Computed values

Formula & Symmetry & Functional & Result \\
\hline
Ti$_{3}$Bi & #139 & DFT (PBEsol) & unit cell volume (Z = 2) 145.6 Å³ \\
ordered Mg$_{0.5}$Zn$_{0.5}$Se & #33 & DFT (PBEsol) & unit-cell volume 387.8 Å³; number of atoms in the cell 16 \\
VCoB$_{3}$ & #63 & DFT (PBEsol) & conventional cell volume 152.6 Å³; number of atoms in the cell 20 \\
Ta$_{4}$Co$_{3}$ & #191 & MS-PBEl & cell volume 99.67 Å³; number of atoms in the cell 7 \\
V$_{2}$CrRu$_{9}$ & #123 & MACE-MPA-0 (machine-learned potential) & cell volume V (12 atoms) 164.8 Å³ \\
TiIrPt & #194 & r2SCAN meta-GGA & unit cell volume (6 atoms) 89.59 Å³ \\
PtPdGeSi & #6 & DFT-LDA & cell volume V 120.4 Å³; number of atoms in the cell 8 \\
CdLaPd$_{2}$ & #166 & DFT (PBEsol) & conventional cell volume (hexagonal axes) 256.0 Å³; number of formula units Z 3 \\
CrB-type CuZr & - & rev-vdW-DF2 & cell volume (8 atoms) 140.2 Å³ \\
Ni$_{2}$CuSi$_{4}$ & #166 & r2SCAN meta-GGA & volume of the conventional unit cell (hexagonal axes) 276.8 Å³; number of formula units Z 3; volume per atom 13.18 Å³ \\
NbSiO$_{4}$ & #3 & BLYP & cell volume V (18 atoms) 335.3 Å³ \\
CaNi$_{3}$ZnAl & #187 & DFT-LDA & conventional cell volume (6 atoms) 83.88 Å³; volume per atom 13.98 Å³ \\
HoAu$_{2}$ & #139 & r2SCAN meta-GGA & unit cell volume 125.3 Å³; number of formula units Z 2 \\
Cu$_{6}$SnSb & #225 & DFT (PBEsol) & unit-cell volume 448.3 Å³; number of atoms in the cell 32 \\
Cu$_{3}$Ga$_{3}$Al & #164 & r2SCAN meta-GGA & unit cell volume (14 atoms) 211.3 Å³ \\
Nb$_{12}$Fe$_{2}$PdRu & #202 & SevenNet-l3i5 (machine-learned potential) & unit cell volume (Z = 4) 1098 Å³ \\